Calculated properties

La-Au compound La₃Au₂ (space group P4/mbm) by HSE06 hybrid DFT → unit cell volume (Z = 2) 295.8 Å³, volume per atom 29.58 Å³
Hg₂GeS₄ (space group I4̄2m) by DFT (PBEsol) → unit cell volume (14 atoms) 346.3 Å³